r2SCAN meta-GGA gives Co1 Ga5 Nb1 (P4/mmm) a cell volume V of 106.0 Å³ and a number of atoms in the cell of 7.
r2SCAN meta-GGA gives Au2 Ba1 O2 (I41/amd) a cell volume V of 383.0 Å³ and a number of formula units Z of 4.
r2SCAN meta-GGA gives monoclinic RhBi2 a cell volume V of 297.5 Å³ and a number of formula units Z of 4.
r2SCAN meta-GGA gives Al1 F6 K1 Li2 (P6322) a cell volume V of 260.6 Å³, a number of formula units Z of 2 and a volume per atom of 13.03 Å³.
r2SCAN meta-GGA gives B4 Be1 Ti1 (Immm) a cell volume V of 97.56 Å³ and a number of formula units Z of 2.
MACE-MPA-0+D3(BJ) (machine-learned potential) predicts that Ge1 O4 Sn1 (I-4m2) has a cell volume V of 148.8 Å³ and a number of formula units Z of 2.
DFT (PBEsol) gives HfZr5O6 (P-62m) a cell volume V of 150.6 Å³ and a number of atoms in the cell of 12.
PET-OMat-S (machine-learned potential) predicts that Ni1 Si8 Ti3 (Pm-3m) has a cell volume V of 197.3 Å³ and a number of atoms in the cell of 12.
PET-OMat-S (machine-learned potential) gives Co3 Fe1 Ni3 Pt1 (C2/m) a cell volume V (Z = 2) of 186.6 Å³.
r2SCAN+rVV10 predicts that Mn8Si (I4/mmm) has a cell volume V (18 atoms) of 189.0 Å³.
HSE12s predicts that Co6 Sc4 Ta1 Zr1 (I4/mmm) has a cell volume V (Z = 2) of 403.7 Å³ and a volume per atom of 16.82 Å³.
PET-OMAD-S (machine-learned potential) predicts that Hg1 Pb1 Se2 (P3m1) has a cell volume V of 116.0 Å³, a number of formula units Z of 1 and a volume per atom of 28.99 Å³.
PBE+D3(BJ) gives wurtzite BeTe (P63mc) a cell volume V of 87.07 Å³, a number of formula units Z of 2 and a volume per atom of 21.77 Å³.
rVV10 predicts that I3 N3 W2 (Pm) has a cell volume V of 194.0 Å³ and a number of formula units Z of 1.
r2SCAN meta-GGA predicts that In1 Ni9 Sb2 (Cmcm) has a cell volume V (48 atoms) of 602.4 Å³.
r2SCAN meta-GGA gives trigonal Te a cell volume V (3 atoms) of 107.2 Å³.